Computed values

Calculations on Br8FPa2 (#71) with r²SCAN+rVV10 yield a ⟨V_Bader⟩(Pa) of 19.6 Å³, a ⟨V_Bader⟩(Br) of 40.0 Å³ and a ⟨V_Bader⟩(F) of 15.1 Å³.
With r2SCAN meta-GGA, we obtain for GeNbSi3Ti (#5) a crystal density of 5.601 g cm⁻³, an average nearest-neighbor distance ⟨dNN⟩ of 2.558 Å, a cell length a of 4.852 Å, a lattice constant b of 8.411 Å, a c lattice constant of 4.952 Å and a lattice parameter β (conventional cell) of 119.1 °.
With r²SCAN + SOC, we obtain for holes in Cu2GeSe3 (Cc) (remark: The undoped crystal's own electrons and holes change the coefficient by 10 μV/K or more up to 10¹⁹ per cm³ at 300 K, up to 10²⁰ at 600 K and up to 10²⁰ at 900 K, and the second set's often at heavier doping and lower temperature too. Those values, of which some even have their sign reversed, hang on the gap, and on giving electrons and holes the same relaxation time. r2SCAN usually makes a gap too narrow. HSE06 gives these bands a gap of 0.42 eV) a (PF/τ)_max (300 K) of 12 ×10¹⁰ W/(m K² s), a (PF/τ)_max (600 K) of 34 ×10¹⁰ W/(m K² s) and a (PF/τ)_max (900 K) of 51 ×10¹⁰ W/(m K² s).
With r²SCAN+rVV10, we obtain for Cl5NbORb2 (#107) a calculated electronic band gap of 2.27 eV.